Computed values

Formula; Space group; Case; Functional; Remark; Magnetization M [Bohr magnetons per atom]; measured
Zn2SnGeN4; Pmn21; -; DFT (r2SCAN); -; 0.00; -
triclinic Co₃W(PO₄)₆; P1; -; r2SCAN+U; -; 0.21; -
tetragonal Mn₄Rh₅Zn; P4/mmm; -; DFT (r2SCAN); -; 0.00; -
Ca2GeO4; Pnma; -; DFT (r2SCAN); -; 0.00; -
tetragonal VInSn₄; P4/mcc; -; DFT (r2SCAN); -; 0.00; -
monoclinic Rb₂RhO₄; C2/m; -; DFT (r2SCAN); -; 0.00; -
orthorhombic BaPd₅; Pnma; -; DFT (r2SCAN); -; 0.00; -
tetragonal Nb₆VMo; I4/mmm; -; DFT (r2SCAN); -; 0.21; -
tetragonal FeCl₄; I-42m; -; DFT (LDA); -; 0.80; -
rhombohedral CuIrO₂; R-3m; -; DFT (r2SCAN); -; 0.00; -
monoclinic SrYSnSb₃; P2₁/m; -; DFT (r2SCAN); -; 0.00; -
monoclinic Au₂Ni₂TeO₆; C2/m; lattice fixed to that of Ag₂Ni₂TeO₆; DFT (r2SCAN); -; 0.35; -
monoclinic NiMn₅O₁₂; C2/m; -; r2SCAN+U+rVV10; -; 0.83; -
monoclinic CsCaMnBr₅; C2/c; -; r2SCAN+U+rVV10; -; 0.00; -
hexagonal LaPd₂Al₃; P6/mmm; -; DFT (r2SCAN); -; 0.00; -
orthorhombic AlCoCuNi; Pmmm; -; WC; -; 0.18; -
triclinic Cs₃Mn₃V₄O₁₆; P-1; -; r2SCAN+U; -; 0.46; -
monoclinic Pd₅Pb₃; C2/c; -; DFT (r2SCAN); -; 0.00; -
orthorhombic Ag₂CoGeSe₄; Pmn2₁; udud magnetic order; DFT (LDA); doubtful: this method may have relaxed the cell to another structure than the given one; 0.00; -
ZrNbO4; P21/c; -; DFT (r2SCAN); -; 0.00; -
cubic TiCr₂; Fd-3m; -; DFT (r2SCAN); -; 0.00; -
trigonal Y₂O₂Se; P-3m1; -; r2SCAN+rVV10; -; 0.00; -
monoclinic Cs₃Y₂US₆; C2/m; -; r2SCAN+rVV10; -; 0.25; -
rhombohedral Sr₅P₃; R-3m; -; DFT (r2SCAN); the magnetic order is undecided; 0.10; -
rhombohedral AuCoO₂(11-20) surface; R-3m; thickness t = 7.2 Å; hybrid DFT (HSE06); -; 0.40; -
triclinic La₃AuGe; P-1; -; DFT (r2SCAN); -; 0.01; -
triclinic YAuRu₂O₆; P1; -; DFT (r2SCAN); the magnetic order is undecided; 0.02; -
K3Pa3PuSe8; R-3m; -; r2SCAN+rVV10; -; 0.00; -
orthorhombic Ba₂SrSiO; Pnma; -; r2SCAN+rVV10; -; 0.00; -
monoclinic GeSi₂O₆; C2/c; -; r2SCAN+rVV10; -; 0.00; -
PrSCl; P4/nmm; +3.6% shear strain between [110] and [001]; DFT (r2SCAN); -; 0.67; -
full-Heusler Co₂MnGa; -; (111)-plane biaxial strain: -1%; WC; -; 1.02; unstrained Co2MnGa (L21, Fm-3m): saturation moment per atom = 1.01 μB (spontaneous magnetisation at 4.2 or 5 K)